r2SCAN gives GdThBi2 (R-3m) a shear strain at peak stress of 20 % and a theoretical shear strength of the (001) planes in the a direction of 5.59 GPa.